{"formula": "CrSr₃N₃", "sg": "P6₃/m", "case": "conduction-band electrons", "xc": "HSE06+SOC", "Seebeck coefficient at 600 K (doping 1e+18 per cm³) [μV/K]": -10, "Seebeck coefficient at 600 K (doping 1e+19 per cm³) [μV/K]": -11, "Seebeck coefficient at 600 K (doping 1e+20 per cm³) [μV/K]": -11, "Seebeck coefficient at 600 K (doping 1e+21 per cm³) [μV/K]": 6}
{"formula": "NbTaLi₂O₆", "sg": "P4mm", "case": "hole carriers", "xc": "HSE06+SOC", "Seebeck coefficient at 600 K (doping 1e+18 per cm³) [μV/K]": 780, "Seebeck coefficient at 600 K (doping 1e+19 per cm³) [μV/K]": 582, "Seebeck coefficient at 600 K (doping 1e+20 per cm³) [μV/K]": 383, "Seebeck coefficient at 600 K (doping 1e+21 per cm³) [μV/K]": 186}
{"formula": "thorium nitride fluoride", "sg": "R3̄m", "case": "conduction-band electrons", "xc": "r2SCAN+SOC", "Seebeck coefficient at 600 K (doping 1e+18 per cm³) [μV/K]": -711, "Seebeck coefficient at 600 K (doping 1e+19 per cm³) [μV/K]": -513, "Seebeck coefficient at 600 K (doping 1e+20 per cm³) [μV/K]": -315, "Seebeck coefficient at 600 K (doping 1e+21 per cm³) [μV/K]": -123}
{"formula": "beta-gold monoselenide", "case": "conduction-band electrons", "xc": "HSE06+SOC", "Seebeck coefficient at 600 K (doping 1e+18 per cm³) [μV/K]": -88, "Seebeck coefficient at 600 K (doping 1e+19 per cm³) [μV/K]": -166, "Seebeck coefficient at 600 K (doping 1e+20 per cm³) [μV/K]": -133}